With r²SCAN, we obtain for InAl4P5 (R3m) a formation enthalpy of -0.65 eV/atom.
With r²SCAN, we obtain for TaGe (P6_3/mmc, No. 194) a formation enthalpy of 0.32 eV/atom.
Calculations on Cu3ScS3 (P-31m, No. 162) with r²SCAN yield a formation enthalpy of -0.94 eV/atom.
Calculations on 1T-vanadium(II) chloride (P-3m1, No. 164) with r²SCAN+rVV10 yield a formation enthalpy of -1.77 eV/atom. In the lab, it shows a formation enthalpy of -462 kJ/mol.
With MACE-MPA-0 (machine-learned potential), we obtain for MgCdZn4O6 (P3) a formation enthalpy of -1.69 eV/atom.
Calculations on RbAlSiTe4 (P4/nbm) with r²SCAN+rVV10 yield a formation enthalpy of -0.59 eV/atom.
Calculations on Li2CoF4 (I4/mmm, No. 139) with r²SCAN+U yield a formation enthalpy of -2.78 eV/atom.
With WC, we obtain for CaAl2Ga2O7 (P-1) (remark: doubtful: it includes the strain energy of another functional's geometry) a formation enthalpy of -2.58 eV/atom.
Calculations on Cs2FeAuF6 (I4/mmm) with r²SCAN+U yield a formation enthalpy of -2.43 eV/atom.
With GGA-PBEsol, we obtain for W3Mo (Pm-3m) a formation enthalpy of 0.48 eV/atom.
With r²SCAN+rVV10, we obtain for PbNiBr6 (P4_2/m, No. 84) a formation enthalpy of -0.56 eV/atom.
Calculations on CsAuTe (I4/mmm, No. 139) with HSEsol yield a formation enthalpy of -0.67 eV/atom.